First-principles data

formula, space group, case, functional, remark, result
monoclinic HfO2, P21/c, Al on Hf's site next to interstitial Li, HSE06, some electrons of Al_Hf–Li_i(-1) may be the host's own; some electrons of Li_i(-1) may be the host's own, binding energy (positive if they attract) (Fermi level at the conduction band's bottom) 0.65 eV
wurtzite aluminum nitride, P6₃mc, defect pair of a substitutional C impurity at the N site and a substitutional C impurity at the N site, PBE0, -, binding energy (positive if they attract) (C_N(+1) + C_N(+1) → C_N–C_N(+2)) 2.11 eV; binding energy (positive if they attract) (C_N(0) + C_N(0) → C_N–C_N(0)) 0.59 eV; binding energy (positive if they attract) (C_N(-1) + C_N(0) → C_N–C_N(-1)) 0.49 eV; binding energy (positive if they attract) (C_N(-1) + C_N(-1) → C_N–C_N(-2)) -0.57 eV